Computed values

Calculations on Fe(110)/anti-CdI2-structured Ta2C(01−11) with r²SCAN+rVV10 yield a work of separation (WoS) of 4.17 J/m2, a work of adhesion (capped at twice the metal surface energy) of 4.17 J/m2, a contact angle of 62 degrees and an interface distance d_int of 2.05 angstrom.

Calculations on I4/mmm In(101) on I-42d ZnSnAs2(101) with r²SCAN+rVV10 (remark: this method failed a lab check: work of separation) yield a work of interfacial separation of 0.81 J/m2.